Simulation summary

Y2NICl2 [C2/m]; HSE06 hybrid DFT; calculated energy gap: 2.86 eV
Ba3V2O7 (barium vanadium oxide) [I4/mmm]; HSE06 hybrid DFT; calculated energy gap: 2.17 eV
CsRbCoCl4 (cesium rubidium cobalt chloride) [P2_1/m]; HSE06 hybrid DFT; calculated energy gap: 4.68 eV
KNaPb2Br6 [R3], +2.4% uniaxial strain along [1-100], other dimensions held; LC-ωPBE; calculated energy gap: 7.92 eV
Rb2HoYS4 (rubidium holmium yttrium sulfide) [P2/m]; r²SCAN+rVV10 (remark: 4f levels left out); calculated energy gap: 2.63 eV
PdBaAs (palladium barium arsenide) [P-6m2]; DFT (PBEsol); calculated energy gap: 0.00 eV
monoclinic tungsten(VI) oxide [P2_1/c]; SCAN; calculated energy gap: 2.19 eV; vs measured: band gap 2.8 eV (n-type)
Pb5SnSi4Ge2 [Cm]; r2SCAN meta-GGA; calculated energy gap: 0.00 eV